| Formula | Symmetry | Functional | Remark | vt [km/s] | Mean sound velocity vm [km/s] | T_Debye [K] | κph,min [W m⁻¹ K⁻¹] |
|---|---|---|---|---|---|---|---|
| Sc5N4 | #166 | DFT-r2SCAN | metallic, and in good metals electrons carry most of the heat | 4.72 | 5.24 | 665 | 1.8 |